Compound  Symmetry  Functional  Remark  Result
monoclinic ZnAlGeN<sub>3</sub>  P2<sub>1</sub>  DFT (r2SCAN)  -  unit-cell volume (Z = 4) 264.5 Å³
monoclinic Au<sub>2</sub>CuSn<sub>4</sub>  C2/m  DFT (r2SCAN)  -  unit-cell volume (14 atoms) 315.1 Å³
monoclinic Y<sub>6</sub>CN<sub>2</sub>O<sub>3</sub>  C2/m  BLYP  -  unit-cell volume 366.3 Å³; number of atoms in the cell 24
hexagonal Lu<sub>2</sub>YBi<sub>3</sub>  P6<sub>3</sub>/mcm  DFT (r2SCAN)  -  unit-cell volume 373.7 Å³; number of atoms in the cell 12; volume per atom 31.14 Å³
CuAlS2  P42/m  hybrid DFT (HSE06)  doubtful: the cell may not be fully relaxed  unit-cell volume 206.4 Å³; number of formula units Z 2; volume per atom 25.79 Å³
monoclinic CaTiF<sub>5</sub>  P2<sub>1</sub>/c  r2SCAN+U  -  unit-cell volume 411.0 Å³; number of formula units Z 4; volume per atom 14.68 Å³
tetragonal NiSi (nickel monosilicide)  P4/nmm  DFT-PBEsol  -  unit-cell volume 45.35 Å³; number of atoms in the cell 4
tetragonal Ti<sub>9</sub>Ge<sub>4</sub>Si<sub>3</sub>  I-42m  DFT-PBEsol  -  unit-cell volume (32 atoms) 480.3 Å³
tetragonal Cu<sub>3</sub>Sn  I4/mmm  HSEsol  -  unit-cell volume 111.0 Å³; number of atoms in the cell 8
gaspéite (nickel carbonate)  -  SevenNet-l3i5 (machine-learned potential)  -  unit-cell volume (hexagonal axes) 280.3 Å³; number of atoms in the cell 30
monoclinic Al<sub>6</sub>TeSe<sub>2</sub>S<sub>3</sub>  Cm  PBE+D3(BJ)  -  unit-cell volume (24 atoms) 574.3 Å³; volume per atom 23.93 Å³
tetragonal CsKNa<sub>2</sub>Se<sub>2</sub>  P4mm  vdW-DF3-opt2  -  unit-cell volume 185.9 Å³; number of formula units Z 1
V3Co  Pm-3n  hybrid DFT (HSE06)  -  unit-cell volume 96.61 Å³; number of atoms in the cell 8
monoclinic BaCa<sub>3</sub>Zn<sub>2</sub>N<sub>2</sub>As<sub>2</sub>  Pm  PET-OMat-S (machine-learned potential)  -  unit-cell volume 219.0 Å³; number of formula units Z 1; volume per atom 21.90 Å³
Ni8OSe15  Cm  DFT (r2SCAN)  -  unit-cell volume 863.0 Å³; number of atoms in the cell 48
monoclinic CsLiSrCl<sub>4</sub>  P2<sub>1</sub>/m  r2SCAN+rVV10  -  unit-cell volume (14 atoms) 399.1 Å³
tetragonal SrRuB  P4/nmm  r2SCAN+rVV10  -  unit-cell volume 141.2 Å³; number of formula units Z 2; volume per atom 23.54 Å³
tetragonal Ta<sub>4</sub>N<sub>3</sub>  I4/mmm  r2SCAN+SOC  -  unit-cell volume (Z = 2) 164.5 Å³; volume per atom 11.75 Å³
Ga3NAs2  P3m1  DFT (LDA)  -  unit-cell volume 110.2 Å³; number of atoms in the cell 6; volume per atom 18.37 Å³
cubic In<sub>3</sub>CrO<sub>6</sub>  Ia-3  DFT (r2SCAN)  -  unit-cell volume (80 atoms) 981.6 Å³
rhombohedral TiW<sub>4</sub>  R-3m  DFT (LDA)  -  unit-cell volume (hexagonal axes, Z = 3) 228.7 Å³
zincblende cadmium oxide  -  DFT-PBEsol  -  unit-cell volume 128.6 Å³; number of atoms in the cell 8
Pb4SnSe3Te2  R-3m  PBE0  -  unit-cell volume (hexagonal axes) 928.7 Å³; number of formula units Z 3; volume per atom 30.96 Å³
trigonal Zr<sub>10</sub>AlPb<sub>6</sub>Sn  P-31m  DFT (r2SCAN)  -  unit-cell volume 408.1 Å³; number of formula units Z 1
orthorhombic PuGe  Pnma  DFT (LDA)  -  unit-cell volume 167.8 Å³; number of atoms in the cell 8
monoclinic BiSb<sub>3</sub>S<sub>4</sub>TeSe  Cm  r2SCAN+D3(BJ)  -  unit-cell volume (Z = 2) 542.2 Å³
orthorhombic HfO<sub>2</sub> (hafnium oxide)  Pbca  DFT-PBEsol  -  unit-cell volume (24 atoms) 271.3 Å³
orthorhombic ZrGe (zirconium monogermanide)  Cmcm  DFT (r2SCAN)  -  unit-cell volume (Z = 4) 150.1 Å³
rhombohedral In<sub>4</sub>GaPSb<sub>4</sub>  R3m  PET-OMAD-S (machine-learned potential)  -  unit-cell volume (hexagonal axes) 943.3 Å³; number of atoms in the cell 30; volume per atom 31.44 Å³
tetragonal SnSi<sub>3</sub>Ge<sub>4</sub>  I-42m  DFT-PBE  -  unit-cell volume 381.5 Å³; number of atoms in the cell 16
YAsS  Pnma  DFT (r2SCAN)  -  unit-cell volume 249.8 Å³; number of atoms in the cell 12; volume per atom 20.82 Å³
monoclinic ScInN<sub>2</sub>  C2/m  DFT (r2SCAN)  -  unit-cell volume 192.3 Å³; number of formula units Z 4